{"compound": "BaHgGe", "space_group": "P63/mmc", "method": "PET-MAD-S 1.6 (machine-learned potential)", "unit cell volume (6 atoms) [Å³]": 182.2, "volume per atom [Å³]": 30.36}
{"compound": "Sr3CoNbO7", "space_group": "Aea2", "method": "PBE+U", "unit cell volume (Z = 4) [Å³]": 668.6}
{"compound": "Ac2Ag5Zn5", "space_group": "Pmmm", "method": "r2SCAN", "unit cell volume (Z = 1) [Å³]": 245.8, "volume per atom [Å³]": 20.48}
{"compound": "Ta2NbHfN4", "space_group": "Pmm2, no. 25", "method": "HSEsol", "volume of the conventional unit cell [Å³]": 86.08, "number of atoms in the cell": 8}
{"compound": "alpha-MgH2", "space_group": "P42/mnm", "method": "PET-OMat-S (machine-learned potential)", "conventional cell volume (Z = 2) [Å³]": 61.31, "volume per atom [Å³]": 10.22}
{"compound": "In3SbAs2", "space_group": "Imm2, no. 44", "method": "r2SCAN", "volume of the unit cell [Å³]": 367.6, "number of formula units Z": 2}
{"compound": "Ti5Hg3B4CN", "space_group": "P3m1", "method": "r2SCAN", "unit cell volume [Å³]": 170.8, "number of atoms in the cell": 14}
{"compound": "Ge2C3", "space_group": "R-3m", "method": "rVV10", "unit cell volume (hexagonal axes) [Å³]": 348.1, "number of atoms in the cell": 30}
{"compound": "triclinic copper tungstate", "space_group": "P-1, no. 2", "method": "HSE06", "remark": "not the ground state", "conventional cell volume (Z = 2) [Å³]": 136.7, "volume per atom [Å³]": 11.39}
{"compound": "ThHfFe2H6", "space_group": "R-3m", "method": "r2SCAN", "unit-cell volume (hexagonal axes) [Å³]": 272.4, "number of atoms in the cell": 30, "volume per atom [Å³]": 9.080}
{"compound": "Mg3RuRh2Sn3", "space_group": "P-62m", "method": "r2SCAN", "unit cell volume [Å³]": 161.0, "number of atoms in the cell": 9}
{"compound": "ZrS (zirconium monosulfide)", "space_group": "P-62m, no. 189", "method": "OFR2", "volume of the unit cell [Å³]": 116.9, "number of atoms in the cell": 6}
{"compound": "MgAuZn2", "space_group": "I4/mmm", "method": "PBEsol", "unit cell volume [Å³]": 123.8, "number of formula units Z": 2}
{"compound": "FeNi", "space_group": "R-3m, no. 166", "method": "SevenNet-0 (machine-learned potential)", "volume of the conventional unit cell (hexagonal axes) [Å³]": 67.63, "number of formula units Z": 3}
{"compound": "delta′-niobium nitride", "method": "PET-OMat-S (machine-learned potential)", "unit cell volume [Å³]": 44.53, "number of formula units Z": 2}
{"compound": "ZnTi5", "space_group": "P-6m2", "method": "r2SCAN", "unit cell volume [Å³]": 101.7, "number of formula units Z": 1, "volume per atom [Å³]": 16.94}